DFT results

Ac1 As2 O6 Tl3 in P-3m1, #164 | DFT-r2SCAN | hole mass (in the ab plane) 2.6 m_e | hole mass (along c) 0.59 m_e
Ge1 Pd1 Si1 Y1 in Cmcm, #63 | r²SCAN+rVV10, from the Fermi surface | mean plasma frequency 4.77 eV
Ta3Ni4 intermetallic in I4/mmm, #139 | DFT-r2SCAN | reflectance (450 nm) 55 % | reflectance (550 nm) 57 % | reflectance (633 nm) 53 % | reflectance (650 nm) 53 %
ordered CdSe0.25S0.75 in Pmn21, #31 | DFT-r2SCAN | powder d 8.67 pm/V | largest d with pump and harmonic polarised alike 16.0 pm/V | Miller ratio 0.087 pm/V
Br18 C1 Cs2 Zr7 in R-3, #148 | r²SCAN+rVV10 | volume 28 Å³ per atom
C4 N1 Ti5 in Immm, #71, C–N antisite pair, charge: 0 | DFT-r2SCAN | energy to exchange two nearby atoms -0.02 eV
NbSe2 (niobium selenide) in P63mc, #186, +0.5% uniaxial strain parallel to [11-20] | r²SCAN+D3(BJ) | density of states within about 0.4 eV of the Fermi level 0.722 states/eV per atom | energy relative to the unstrained cell 0.155 meV/atom | uniaxial stress, positive in tension 0.649 GPa
Al4TiO8 (aluminum titanium oxide) in C2/m, #12, substitutional fluorine impurity at the oxygen site, atomic position 4i: 0.17, 0, 0.23 | r²SCAN with HSE06 band edges (remark: further charges may be stable; Its formation energy is below zero at every Fermi level, so either the crystal takes up this defect in bulk, or a competing phase that would limit it isn't listed) | unpaired electrons (charge +1) 0.00 | unpaired electrons (charge 0) 1
CsZnVO4·H2O in P1 | a fit to the RPA's screening (on r²SCAN's bands) | inverse range of the screening 1.32 Å⁻¹
CrTiAs2 (chromium titanium arsenide) in P-3m1, #164, using the CrHfAs2 cell parameters | DFT-r2SCAN | magnetic moment 0.0 μB per atom
Br4 Cs6 Te1 in Cmcm, #63 | r²SCAN+rVV10 | energy above hull 61 meV/atom | cohesive energy 2.97 eV/atom | density 3.78 g/cm³ | formation energy with spin-orbit coupling -1.777 eV/atom
C4H6BF4LiO2 in P212121, #19 | r²SCAN+rVV10 | gap slope with pressure 31.4 meV/GPa | calculated gap slope with log volume -0.35 eV | calculated least direct gap slope with log volume -0.39 eV | hydrostatic bulk modulus 11.0 GPa
Zr2Nb2Cu in I4/mmm | DFT-PBEsol | phonon-limited resistivity at 300 K 39 μΩ cm
α-Cd3P2 in P42/nmc, #137 | DFT-r2SCAN | energy above hull 0.0 meV/atom | cohesive energy 2.15 eV/atom | density 5.56 g/cm³; vs observed: density 5.6 g/cm³ (tetragonal Zn3P2 type, X-ray)
GdFe4B (gadolinium iron boride) in P6/mmm, #191 | DFT-r2SCAN | bulk modulus 146 GPa
YCu2O4 (yttrium copper oxide) in C2/c, #15, temperature: 300 K | DFT-r2SCAN | frequency below which heat is carried in 100 nm grains (50%) 101 cm-1 | frequency below which heat is carried in 100 nm grains (90%) 214 cm-1
N2 O5 Zr4 in I4cm, #108 | r²SCAN shifted to the HSE06 gap | refractive index at long wavelengths 2.35 | electronic permittivity 5.53 | refractive index at 589 nm 2.43 | birefringence at long wavelengths 0.004 | birefringence at 589 nm 0.001 | Abbe number 25
Pd3Ag in P63/mmc, (0001) surface, 6.9 Å film | SOGGA | surface energy 1.6 J/m²
Bi2MgSe4 (bismuth magnesium selenide) in R-3m, #166, substitutional nitrogen impurity at the selenium site, 6c site (0, 0, 0.13), most favorable growth conditions for this defect | r²SCAN+rVV10 with HSE06 band edges | formation energy with Fermi level in mid gap 2.60 eV
Cs4Au2BiAs in Amm2 | r²SCAN+rVV10 shifted to the HSE06 gap | refractive index at 589 nm (along a) 3.87 | refractive index at 589 nm (along b) 2.50 | refractive index at 589 nm (along c) 3.53
Na2Pt intermetallic in Fm-3m, #225 | DFT-PBEsol | calculated band gap 0.6 eV
ZrRuRhGa intermetallic in F-43m, #216 | DFT-r2SCAN | elastic constant (C11) 337 GPa | elastic constant (C12) 141 GPa | elastic constant (C44) 98.3 GPa
As2 S6 Sn1 Tl2 in P-3, #147, temperature: 300 K | r²SCAN+rVV10 | lattice thermal conductivity within one 100 nm grain (a) 0.78 W/(m K) | lattice thermal conductivity within one 100 nm grain (b) 0.78 W/(m K) | lattice thermal conductivity within one 100 nm grain (c) 0.29 W/(m K)
Ag2CrF6 (silver chromium fluoride) in P42/mnm, #136 | DFT-HSE06 | calculated gap of one spin 5.46 eV
monoclinic double perovskite La2MgHfO6, holes | r²SCAN+SOC | Seebeck coefficient at 900 K (doping 1e+18 per cm³) 852 μV/K | Seebeck coefficient at 900 K (doping 1e+19 per cm³) 654 μV/K | Seebeck coefficient at 900 K (doping 1e+20 per cm³) 456 μV/K | Seebeck coefficient at 900 K (doping 1e+21 per cm³) 260 μV/K
TiNi2Pt8 in C2/m | DFT-r2SCAN | electrons per atom (filled shells, Ti 3d) 2.7 | band centre from the Fermi level (filled shells, Ti 3d) -3.04 eV | electrons per atom (filled shells, Ni 3d) 8.7 | band centre from the Fermi level (filled shells, Ni 3d) -1.98 eV | electrons per atom (filled shells, Pt 5d) 9.0 | band centre from the Fermi level (filled shells, Pt 5d) -3.66 eV
Ag2 Cd1 Se4 Si1 in I-42m, #121, uniaxially strained by +1% along [001], zero transverse strain | B3LYP+SOC | lowest optical phonon at the zone centre (negative if imaginary) 37.87 cm⁻¹
ordered Ta0.25Nb0.75VO5 in Pm, #6, conduction-band electrons | r²SCAN+SOC | Seebeck coefficient at 900 K (doping 1e+18 per cm³) -673 μV/K | Seebeck coefficient at 900 K (doping 1e+19 per cm³) -475 μV/K | Seebeck coefficient at 900 K (doping 1e+20 per cm³) -282 μV/K | Seebeck coefficient at 900 K (doping 1e+21 per cm³) -114 μV/K
Zr2FeZn3 intermetallic in R-3m, #166 | DFT-r2SCAN | field gradient Vzz (Zr) 2.69 ×10²¹ V/m² | field gradient's asymmetry (Zr) 0.00 | quadrupole coupling size (Zr) 11.4 MHz | highest NQR line (Zr) 3.43 MHz | field gradient Vzz (Fe) -0.47 ×10²¹ V/m² | field gradient's asymmetry (Fe) 0.00
zincblende Si0.5Ge0.5, boron–fluorine complex (B(Ge)–F(i)), alloy in an ordered configuration | DFT-HSE06 (remark: B_Ge–F_i(0) can rearrange into a lower defect; B_Ge–F_i can rearrange into a lower defect; shallow levels aren't counted) | highest stable charge 0 e
O3 Si1 Sr1 in Pna21, #33, temperature: 600 K | DFT-r2SCAN | lattice thermal conductivity within one 100 nm grain (a) 1.8 W/(m K) | lattice thermal conductivity within one 100 nm grain (b) 1.1 W/(m K) | lattice thermal conductivity within one 100 nm grain (c) 2.2 W/(m K)
2H-GaP | DFT-r2SCAN | highest phonon frequency 396 cm-1 | highest longitudinal phonon frequency at gamma 396 cm-1 | mean phonon frequency 251 cm-1 | Debye temperature of the mean phonon frequency 481 K | widest phonon gap 86 cm-1 | zero point energy 46.6 meV/atom; vs observed: GaP (F-43m): zone-centre LO phonon 403 cm⁻¹ (approximate, 430 nm particles with bulk-like spectrum, Raman scattering); GaP (zincblende, F-43m): Debye temperature 460 K (0 K)